DFT results

tetragonal TiAl3(112) deposited on cubic NiAl(110) / r²SCAN+rVV10 / W_sep: 2.92 J/m2 / smallest cross-interface atomic separation: 2.34 Å / contact potential: -0.62 eV
trigonal Ge2Sb2Te5(0001) deposited on monoclinic As2S3(010) / r²SCAN+rVV10 / W_sep: 0.262 J/m2 / smallest cross-interface atomic separation: 3.40 Å / interfacial dipole: -0.134 eV
rhombohedral B6As(10-11) deposited on cubic BP(110) / r²SCAN+rVV10 / W_sep: 3.57 J/m2 / smallest cross-interface atomic separation: 1.80 Å / interfacial dipole: 0.12 eV
P-43n Ag3PO4(110) on Fm-3m SrF2(110) / r²SCAN+rVV10 / W_sep: 0.85 J/m2 / smallest cross-interface atomic separation: 2.26 Å / interfacial dipole: 1.47 eV
monoclinic SrBi2O4(100) deposited on tetragonal AgInS2(101) / r²SCAN+rVV10 / W_sep: 0.541 J/m2 / smallest cross-interface atomic separation: 2.12 Å / interfacial dipole: -2.61 eV
Pnma InSbS3(001) on P21/c Mg3P2O8(011) / r²SCAN+rVV10 / W_sep: 0.293 J/m2 / smallest cross-interface atomic separation: 2.27 Å / interfacial dipole: -0.323 eV
hexagonal Mo2GaC(10-10) deposited on cubic NdTe(100) / r²SCAN+rVV10 / W_sep: 1.33 J/m2 / smallest cross-interface atomic separation: 2.54 Å / contact potential: 1.11 eV
cubic BN(100) deposited on tetragonal Ba2CaWO6(001) / r²SCAN+rVV10 / W_sep: 2.32 J/m2 / smallest cross-interface atomic separation: 1.38 Å / interfacial dipole: 2.36 eV
cubic FeCo(110) deposited on cubic NiO(100) / r²SCAN+rVV10 (remark: this method failed a lab check: work of separation) / W_sep: 2.26 J/m2
cubic InAs(110) deposited on rhombohedral MgPSe3(0001) / r²SCAN+rVV10 / W_sep: 0.20 J/m2 / smallest cross-interface atomic separation: 3.58 Å / interfacial dipole: 0.15 eV
orthorhombic NiSb2(101) deposited on orthorhombic BaZnOS(110) / r²SCAN+rVV10 (remark: this method failed a lab check: work of separation) / W_sep: 1.05 J/m2
cubic Pt(111) deposited on cubic InP(110), coincidence cell 4 / r²SCAN+rVV10 (remark: this method failed a lab check: work of separation) / W_sep: 2.71 J/m2
rhombohedral B(01-12) deposited on monoclinic LiTa3O8(010) / r²SCAN+rVV10 / W_sep: 2.40 J/m2 / smallest cross-interface atomic separation: 1.42 Å / interfacial dipole: -0.01 eV
monoclinic Pt3Si(10-1) deposited on cubic Au(111) / r²SCAN+rVV10 / W_sep: 2.37 J/m2 / smallest cross-interface atomic separation: 2.38 Å / contact potential: -0.0664 eV
Pm-3m CoAl(100) on Pnma IrSi(011) / r²SCAN+rVV10 / W_sep: 4.63 J/m2 / smallest cross-interface atomic separation: 2.12 Å / contact potential: -0.56 eV
P42/nmc ZrO2(100) on F-43m BP(110) / r²SCAN+rVV10 / W_sep: 1.32 J/m2 / smallest cross-interface atomic separation: 1.39 Å / interfacial dipole: -1.64 eV
R-3m Bi(01-12) on Pnma NiSi(011) / r²SCAN+rVV10 / W_sep: 1.27 J/m2 / smallest cross-interface atomic separation: 2.68 Å / contact potential: -0.690 eV
Pd(111)/LaGaO3(120) (orthorhombic perovskite type) interface / r²SCAN+rVV10 (remark: this method failed a lab check: a work of adhesion's change between two substrates) / W_sep: 1.40 J/m2 / adhesion work (no more than twice the surface energy of the metal): 1.40 J/m2 / wetting angle: 105 °
R-3c Fe2O3(10-11) on P42/mnm SnO2(100) / r²SCAN+rVV10 / W_sep: 1.28 J/m2 / smallest cross-interface atomic separation: 1.94 Å / interfacial dipole: -0.123 eV
Im-3m Ta(110) on C2/c SrSiO3(11-1) / r²SCAN+rVV10 (remark: this method failed a lab check: work of separation) / W_sep: 1.09 J/m2
orthorhombic SnWO4(010) deposited on orthorhombic LaGaO3(110) / r²SCAN+rVV10 / W_sep: 1.04 J/m2 / smallest cross-interface atomic separation: 2.25 Å / interfacial dipole: 0.22 eV
rhombohedral MgAl2Se4(0001) deposited on monoclinic BaO2H2(001) / r²SCAN+rVV10 / W_sep: 0.25 J/m2 / smallest cross-interface atomic separation: 3.19 Å / interfacial dipole: 0.32 eV
cubic TiN(100) deposited on tetragonal CuInTe2(110), coincidence cell 3 / r²SCAN+rVV10 (remark: this method failed a lab check: work of separation) / W_sep: 0.800 J/m2
monoclinic Sr2B2O5(001) deposited on cubic KMgF3(110) / r²SCAN+rVV10 / W_sep: 1.24 J/m2 / smallest cross-interface atomic separation: 2.02 Å / interfacial dipole: -1.82 eV
I-42d ZnSiAs2(110) on Pnma GdGaO3(100) / r²SCAN+rVV10 / W_sep: 1.51 J/m2 / smallest cross-interface atomic separation: 1.72 Å / interfacial dipole: 1.41 eV
Hf(0001) on HfO2(100) (polar orthorhombic hafnia structure) / r²SCAN+rVV10 (remark: this method failed a lab check: a work of adhesion's change between two substrates) / W_sep: 2.50 J/m2 / adhesion work (no more than twice the surface energy of the metal): 2.50 J/m2 / wetting angle: 81.1 °
Cmc21 Bi2GeO5(110) on I-42d MgGeAs2(110) / r²SCAN+rVV10 / W_sep: 1.31 J/m2 / smallest cross-interface atomic separation: 1.87 Å / interfacial dipole: -1.99 eV
hexagonal Ru2B3(10-11) deposited on cubic Cu(100) / r²SCAN+rVV10 / W_sep: 3.78 J/m2 / smallest cross-interface atomic separation: 2.02 Å / contact potential: 0.61 eV
rhombohedral CaGa2As2(11-20) deposited on rhombohedral BaSiF6(11-20) / r²SCAN+rVV10 / W_sep: 0.73 J/m2 / smallest cross-interface atomic separation: 2.35 Å / interfacial dipole: 0.55 eV
rhombohedral KBrO3(11-20) deposited on trigonal CaMg2As2(10-11), coincidence cell 2 / r²SCAN+rVV10 / W_sep: 0.498 J/m2 / smallest cross-interface atomic separation: 2.05 Å / interfacial dipole: -0.889 eV
Ir(001) on LaScO3(100) (orthorhombic perovskite structure) / r²SCAN+rVV10 (remark: this method failed a lab check: a work of adhesion's change between two substrates) / W_sep: 2.14 J/m2 / adhesion work (no more than twice the surface energy of the metal): 2.14 J/m2 / wetting angle: 113 °
RuAl(110)/HfO2(111) (baddeleyite structure) interface / r²SCAN+rVV10 (remark: this method failed a lab check: a work of adhesion's change between two substrates) / W_sep: 1.54 J/m2 / adhesion work (no more than twice the surface energy of the metal): 1.54 J/m2 / wetting angle: 115 °